DFT results

Formula; Symmetry; Case; Theory; Result
rhombohedral CuAcF6; R-3m; (11-20) facet, 3.6 Å thick film; DFT (r2SCAN); surface ionization energy 8.81 eV
cubic GaNd3; Pm-3m; -; DFT (r2SCAN); "plasma frequency 4.08 eV; rms Fermi velocity 3.67 ×10⁵ m/s; resistivity times mean free path 12.0 ×10⁻¹⁶ Ω m²"